Calculated properties

formula & symmetry & functional & remark & result \\
\hline
cubic ZrIrCuIn & F-43m, #216 & r²SCAN & - & cell volume 271.6 Å³; number of formula units Z 4 \\
cubic Gd₃ScC & Pm-3m, #221 & MACE-MPA-0 (machine-learned potential) & - & cell volume (Z = 1) 127.1 Å³ \\
monoclinic Lu₂GaAlO₆ & Cm, #8 & PBE & - & cell volume (20 atoms) 262.4 Å³ \\
cubic KRuBr₆ & F-43m, #216 & r²SCAN+rVV10 & - & cell volume (32 atoms) 1045 Å³; volume per atom 32.66 Å³ \\
cubic YbPd₂ & Fd-3m, #227 & PBEsol & - & cell volume 421.6 Å³; number of atoms in the cell 24 \\
tetragonal Mn₂PdZn & P4/mmm, #123 & SevenNet-l3i5 (machine-learned potential) & doubtful: it relaxed to a cell whose proportions differ from the given one's by over 8% & cell volume (Z = 1) 59.91 Å³ \\
monoclinic SrLaCuTe₃ & P2₁/m, #11 & PBEsol & - & cell volume (12 atoms) 381.9 Å³ \\
hexagonal AgRh(CO₃)₂ & P6₃/m, #176 & r²SCAN & - & cell volume (Z = 2) 219.6 Å³ \\
orthorhombic Yb₃Zn₁₁ & Immm, #71 & r²SCAN & - & cell volume 488.0 Å³; number of atoms in the cell 28 \\
orthorhombic LuCrB₄ & Cmmm, #65 & r²SCAN & - & cell volume (Z = 4) 225.8 Å³ \\
Sr5P2O2 & Pnma & r²SCAN & - & cell volume 936.0 Å³; number of formula units Z 4 \\
rock-salt AlSb & Fm-3m, #225 & r²SCAN & - & cell volume (Z = 4) 188.2 Å³; volume per atom 23.52 Å³ \\
trigonal Mo₂ZrCN₂ & P3m1, #156 & PET-OMat-S (machine-learned potential) & - & cell volume 65.64 Å³; number of formula units Z 1; volume per atom 10.94 Å³ \\
orthorhombic BaPd₃NiC & Pnma, #62 & PBE & - & cell volume 401.3 Å³; number of formula units Z 4; volume per atom 16.72 Å³ \\
triclinic C₁₀H₈Br₂F₂Sb₂Ni & P-1, #2 & rVV10 & - & cell volume 325.6 Å³; number of atoms in the cell 25 \\
rhombohedral ordered AlP₀.₂₅Sb₀.₇₅ & R3m, #160 & PBE+D3 & - & cell volume (hexagonal axes, 24 atoms) 657.8 Å³ \\